First-principles data

[r2SCAN] monoclinic AgC2K2O6 (C2/m): nearest neighbours (C–O) = 1.25 Å, nearest neighbours (Ag–O) = 2.15 Å, nearest neighbours (K–O) = 2.70 Å
[r2SCAN] Ca2UAs2O10 (C2/m) (remark: doubtful): hole mass (harmonic mean over directions) = 3.280 m_e
[r2SCAN] wurtzite BeO, B_Be–B_Be pair (remark: the host may rearrange around B_Be–B_Be(-4); B_Be–B_Be(-4) may not be converged; B_Be–B_Be(-6) has rearranged away from the named sites; some electrons of B_Be–B_Be(-6) may be the host's own; B_Be–B_Be(-6) may not be converged): transition level above valence band (-4/-6) = 8.27 eV
[r²SCAN+rVV10 with HSE06 band edges] orthorhombic AlAuTe2 (Ibam), F_Te defect, in the growth environment that most promotes this defect: formation energy with Fermi level in mid gap = 2.26 eV
[r2SCAN] tetragonal As3BaCu4 (P4/mmm): electrons per atom (filled shells, As 4p) = 4.3, band centre from the Fermi level (filled shells, As 4p) = -3.27 eV
[HSE06 + SOC] Bi2Te3 (C2/m): undoped carriers of each sign (300 K) = 5.4e+17 per cm³, undoped carriers of each sign (600 K) = 8.3e+18 per cm³, undoped carriers of each sign (900 K) = 3e+19 per cm³
[HSE06] TeZn, V_Te–V_Zn pair (remark: v_Te can rearrange into a lower defect): binding energy (positive if they attract) (v_Te(+2) + v_Zn(-2) → v_Te–v_Zn(0)) = 1.78 eV, binding energy (positive if they attract) (v_Te(0) + v_Zn(-2) → v_Te–v_Zn(-2)) = 0.74 eV
[r2SCAN] SrPdVO5 (P-1), at 600 K: lattice thermal conductivity within one 100 nm grain (a) = 1.6 W/(m K), lattice thermal conductivity within one 100 nm grain (b) = 1.7 W/(m K), lattice thermal conductivity within one 100 nm grain (c) = 2.6 W/(m K)